Computed values

[r2SCAN+D3(BJ)] H22N2O6P2Si6 in P2_1/c, monoclinic: Si-site bond length averaged over the 2 nearest neighbours = 1.482 angstrom